{"compound": "MoMnSb", "space_group": "F-43m", "method": "r²SCAN", "absolute local spin moment on Mo including SOC [Bohr magnetons]": 0.18, "absolute local spin moment on Mn including SOC [Bohr magnetons]": 0.87}
{"compound": "Ge19P4Br4", "space_group": "P-43n", "method": "HSE", "calculated minimum vertical gap between the valence and conduction bands [eV]": 2.36, "calculated SOC-corrected band gap [eV]": 2.23}
{"compound": "RbCsS", "space_group": "F-43m", "method": "PET-MAD-S 1.6 (machine-learned potential)", "remark": "without LO-TO splitting", "highest optical phonon frequency at Γ [cm-1]": 138}
{"compound": "monoclinic BaMg2Si2O7", "space_group": "C2/c, #15", "system": "p-type carriers", "method": "r²SCAN with spin–orbit coupling", "remark": "The holes are so heavy that they may hop rather than move in bands, which the calculation assumes", "maximum PF/τ at room temperature [×10¹⁰ W/(m K² s)]": 3.8}
{"compound": "antifluorite dimagnesium stannide", "space_group": "Fm-3m, #225", "system": "Li_Mg", "method": "HSE", "ε(0/-1) − Ev [eV]": 0.01, "Ec − ε(0/-1) [eV]": 0.18}
{"compound": "K2LiAlP2", "space_group": "Ibam", "system": "(011) surface, ending in P over K", "method": "r²SCAN", "outward shift δz of outer P atoms with respect to mid-slab [Å]": -0.20}
{"compound": "orthorhombic Ba2Ni2Al", "space_group": "Immm, #71", "method": "r²SCAN", "density of states within about 0.2 eV of the Fermi energy [states/eV per atom]": 0.738}
{"compound": "orthorhombic MoInSn", "space_group": "Fddd, #70", "method": "r²SCAN", "DOS(EF) (with SOC) [per eV per atom]": 0.49}
{"compound": "tetragonal Rb2Mg5Pb3", "space_group": "I4/mmm, #139", "method": "r²SCAN", "Re εr at 633 nm wavelength": 12, "Im(ε) at 633 nm": 24}
{"compound": "triclinic C10H10Br8N2Sn", "space_group": "P-1, #2", "method": "r²SCAN+rVV10", "E_above_hull [meV per atom]": 182, "E_coh [eV per atom]": 4.26, "volumetric mass density [g cm⁻³]": 3.09, "spin-orbit-corrected formation energy per atom [eV per atom]": -0.216}
{"compound": "tetragonal Cu2MnSiTe4", "space_group": "I-42m, #121", "method": "r²SCAN+rVV10", "Curie-Weiss temperature θCW [K]": -51}
{"compound": "cubic ordered ScSe0.25S0.75", "space_group": "Pm-3m, #221", "method": "r²SCAN", "dNN(Sc–S) [Å]": 2.64, "dNN(Sc–Se) [Å]": 2.64}